DFT results

Within r2SCAN, Ti5MoBi2 (I4/mmm) is found to have a small-sphere absorption in water over the 400–700 nm range of 11 μm²/μm³ and a small-sphere absorption in water over the 700–1350 nm range of 4.2 μm²/μm³. Within r2SCAN+rVV10, Im-3m Na(100) on Fm-3m LaMg3(100) is found to have a work of separation of 0.725 J/m^2, a minimum atom–atom distance between film and substrate of 3.19 Å and a ΔΦ (Na relative to LaMg₃) of -0.735 eV. Within HISS, a (100) slab of tetragonal Na₂FrAsS₄ (I-42m, No. 121) (t_film = 14.4 Å) is found to have a CBM depth below vacuum of 3.01 eV. Within r2SCAN, a (100) slab of monoclinic Al₂Ge₂O₇ (P2₁/c, No. 14) (outermost layer O, subsurface Al, from the bulk band edges) is found to have a surface IP of 9.00 eV.